Computed values

r2SCAN meta-GGA predicts that LuZn3N3 (space group P6_3/mmc, #194) has a formation energy of -0.65 eV per atom.
r2SCAN meta-GGA predicts that Zr2CrPd (space group P4/mmm, #123) has a states at the Fermi level of 0.70 per eV per atom.
r2SCAN+U gives BaMnTeO6 (space group P312, #149) a mean electron effective mass of 13.00 electron masses.
r2SCAN meta-GGA gives BaSr2In2O6 (space group I4/mmm, #139) an electron density of states mass of 0.39 m_e, an effective density of conduction states at 300 K of 6.2e+18 per cm³, a distance to the next conduction band of 1.71 eV, a hole mass of 0.94 m_e, a hole density of states mass of 2.3 m_e and an effective density of valence states at 300 K of 8.6e+19 per cm³.
r2SCAN meta-GGA gives neutral Zn on the Hf site (ZnHf) (next to 8 Zn) in Hf4IrZn3 (space group Pmmm, #47) (simulation box of 32 atoms) a density of states within about 0.4 eV of the Fermi level of 0.481 states/eV per atom.
PET-MAD-S 1.6 (machine-learned potential) gives Cd3HgS2Se2 (space group R3m, #160) ((10-10) biaxial strain, ε = +3%) an energy relative to the unstrained cell of 10.72 meV/atom and a mean in-plane stress, positive in tension of 2.063 GPa.
r2SCAN+U+rVV10 predicts that Tl2MoI4Cl2 (space group P-1, #2) has an energy above hull of 67 meV/atom, a density of 5.94 g/cm³ and a formation energy with spin-orbit coupling of -0.679 eV/atom.
HSE06 + spin-orbit coupling predicts that electrons in CaBe2P2 (space group P-3m1) has a highest power factor over relaxation time (300 K) of 32 ×10¹⁰ W/(m K² s), a highest power factor over relaxation time (600 K) of 69 ×10¹⁰ W/(m K² s) and a highest power factor over relaxation time (900 K) of 100 ×10¹⁰ W/(m K² s).
r2SCAN+rVV10 with HSE06 band edges predicts that K on Ra's site in Ra2SrSe3 (space group P-3m1) (in the growth that favours it most) (remark: further charges may be stable) has a formation energy with Fermi level in mid gap of -0.14 eV.
r2SCAN meta-GGA gives Ba2TiNbS6 (space group R-3m, #166) a mean electron effective mass of 0.54 electron masses.
r2SCAN+rVV10 and r2SCAN predicts that Ba3OS2 (space group P-3m1, #164) has an electron Frohlich coupling of 2.60, an electron polaron binding of 95 meV, an electron polaron mass of 0.84 m_e, a hole Frohlich coupling of 3.63, a hole polaron binding of 134 meV and a hole polaron mass of 2.4 m_e.
r2SCAN meta-GGA predicts that Sc3Rh4Zn(01-18) surface (space group R-3m, #166) has a surface energy of 1.85 J/m².
PET-OMat-S (machine-learned potential) gives BaCu2BiSb (space group Pmmn, #59) (remark: without LO-TO splitting) a highest zone-center phonon frequency of 173 cm⁻¹.
r2SCAN+rVV10 with HSE06 band edges gives Fm-3m ThSe(100) on Pnma ScAlO3(100) (remark: this method failed a lab check: a barrier's change between two metals on one substrate) an electron barrier of 1.75 eV and a hole barrier of 4.79 eV.
HSE06+D3 predicts that pyrite-type MnTe2 (space group Pa-3) (remark: D3 may have made this false) has a calculated least direct gap of 0.57 eV.
MACE-MPA-0 (machine-learned potential) predicts that the (001) surface of Sc5Rh6Ga (space group Immm) (6.7 Å film) has a surface energy of 1.63 J/m².